Computed values

With r2SCAN+rVV10, we obtain for the (110) facet of PdTiZr in P4/nmm a surface energy per unit area of 2.12 J/m^2.
Calculations on the (100) facet of O2Sc2Sn in I4/mmm (3.6 Å film) with HSE06 (remark: doubtful: it includes the strain energy of another functional's geometry) yield a surface energy per unit area of 0.90 J/m^2.
With r²SCAN, we obtain for the (100) facet of ruarsite (AsRuS) a surface energy per unit area of 1.27 J/m^2.
Calculations on the (102) facet of AgAsMo2S3 in Pm with r2SCAN+rVV10 (remark: perhaps lowered by a distortion) yield a surface energy per unit area of 1.11 J/m^2.